Calculated properties

At the r2SCAN level, WNiRh2 [I4/mmm] shows an abs. cross section per particle volume (small sphere in water, 400–700 nm) of 6.6 μm²/μm³ and an abs. cross section per particle volume (small sphere in water, 700–1350 nm) of 3.7 μm²/μm³.
At the r2SCAN level, hexagonal PtErAs [P6_3/mmc] shows an abs. cross section per particle volume (small sphere in water, 400–700 nm) of 16 μm²/μm³ and an abs. cross section per particle volume (small sphere in water, 700–1350 nm) of 6.0 μm²/μm³.
According to r2SCAN, hexagonal PdIrLa2P2 [P-6m2] has an abs. cross section per particle volume (small sphere in water, 400–700 nm) of 15 μm²/μm³ and an abs. cross section per particle volume (small sphere in water, 700–1350 nm) of 8.1 μm²/μm³.
According to r2SCAN, monoclinic Sn2Au3Ag2 [C2/m] has an abs. cross section per particle volume (small sphere in water, 400–700 nm) of 14 μm²/μm³ and an abs. cross section per particle volume (small sphere in water, 700–1350 nm) of 3.1 μm²/μm³.
According to r2SCAN, monoclinic AlZn5Cu4 [C2/m] has an abs. cross section per particle volume (small sphere in water, 400–700 nm) of 17 μm²/μm³ and an abs. cross section per particle volume (small sphere in water, 700–1350 nm) of 2.5 μm²/μm³.
According to r2SCAN, monoclinic SnSc6Ge2Se3 [C2/m] has an abs. cross section per particle volume (small sphere in water, 400–700 nm) of 17 μm²/μm³ and an abs. cross section per particle volume (small sphere in water, 700–1350 nm) of 5.9 μm²/μm³.
At the r2SCAN level, tetragonal NiCeSi [I4_1md] shows an abs. cross section per particle volume (small sphere in water, 400–700 nm) of 21 μm²/μm³ and an abs. cross section per particle volume (small sphere in water, 700–1350 nm) of 4.6 μm²/μm³.
At the r2SCAN level, SmRu2CP [Cmcm] shows an abs. cross section per particle volume (small sphere in water, 400–700 nm) of 13 μm²/μm³ and an abs. cross section per particle volume (small sphere in water, 700–1350 nm) of 5.2 μm²/μm³.